DFT results

With r2SCAN, we obtain for KRbAl2Se4 in Pm a unit cell volume (8 atoms) of 273.2 Å³.
With r2SCAN, we obtain for Ti2PtAl3 in Cmmm a cell volume (12 atoms) of 184.2 Å³.
Calculations on monoclinic AgHgCl4 in P21/c with r2SCAN+rVV10 yield a unit cell volume (12 atoms) of 304.7 Å³.
Calculations on orthorhombic HfP2Se7 in Fdd2 with r2SCAN+rVV10 yield a volume of the conventional unit cell (80 atoms) of 2420 Å³ and a volume per atom of 30.25 Å³.
Calculations on rock-salt NaF in Fm-3m with SevenNet-l3i5 (machine-learned potential) yield a cell volume (Z = 4) of 103.7 Å³.
With PBEsol, we obtain for triclinic Na4SnO4 in P-1 a unit cell volume (18 atoms) of 269.4 Å³.
Calculations on Ta2GeC in P63/mmc with vdW-DF2 yield a cell volume V (8 atoms) of 122.3 Å³.
Calculations on CsScMo2O8 in P-3m1 with r2SCAN yield a unit cell volume of 238.7 Å³ and a number of formula units Z of 1.
Calculations on CsFeCu3As2 in P21/m with r2SCAN+rVV10 yield a unit cell volume (14 atoms) of 269.4 Å³.
Calculations on tetragonal Rb4NaAgLi2Te4 in I-42m with HSE06 yield a unit cell volume (24 atoms) of 819.1 Å³.
Calculations on ScCoC2 in P4/nmm with r2SCAN yield a volume of the unit cell of 80.32 Å³ and a number of formula units Z of 2.
Calculations on trigonal GdNiBr in P-3m1 with r2SCAN+rVV10 yield a volume of the conventional unit cell of 143.9 Å³ and a number of atoms in the cell of 6.